With r2SCAN, we obtain for Al3NiTi [Cmcm, #63] a density of 4.328 g/cm3, a mean nearest-neighbor separation of 2.563 Å, a unit-cell parameter a of 4.117 Å, a length of lattice vector b of 17.51 Å, a unit-cell edge length c of 3.993 Å and a mean Ti–neighbor distance (12 nearest neighbors) of 2.722 Å.
Calculations on a neutral vacant germanium site (Va(Ge)) in Sr3GeSe4 [Pmn21, #31] (32-atom simulation cell, with respect to the elemental phases) with r²SCAN+rVV10 (remark: doubtful: the cell, or its vacuum, may be too small for this result) yield a ΔE_f of 1.31 eV.
With r2SCAN, we obtain for Ir5Ce2B2 [R-3m, #166] a DOS at E_F with SOC of 0.66 per eV per atom.
Calculations on Ca vacancy in K2NiF4-type Ca2GeO4 [I4/mmm] with r²SCAN with HSE06 band edges yield a no-phonon line energy for electron trapping by the defect in charge state -1 of 3.71 eV, a Franck–Condon relaxation energy on electron trapping by the -1 charge state of 1.51 eV, an avg. phonon energy (e⁻ capture at q = -1) of 52 meV, a lower bound on the electron–phonon coupling strength (Huang–Rhys S) for electron capture at defect charge -1 of 28.9, a classical electron capture barrier ΔE_b (initial charge -1) of 0.79 eV and a photoluminescence peak energy for radiative recombination of a conduction-band electron with the defect in charge state -1 of 2.19 eV.